Zn(HSeO$_{3}$)$_{2}$·2H$_{2}$O (space group P2$_{1}$/c, monoclinic); r2SCAN+rVV10 and r2SCAN; electron Fröhlich coupling constant 4.46; binding energy of the electron polaron 302 meV; average longitudinal optical (LO) phonon energy 64 meV
Ca$_{2}$Rh$_{3}$Ir (space group P6$_{3}$/mmc, hexagonal); DFT (r2SCAN); resistivity × MFP, worst axis 14.6 ×10⁻¹⁶ Ω m²
Cd$_{6}$TeS$_{5}$ (space group Cm, monoclinic); rVV10; bulk modulus K 19 GPa
PtSnSb (space group P2/m, monoclinic); DFT (r2SCAN); mean interband ε″ (800–2500 nm) 26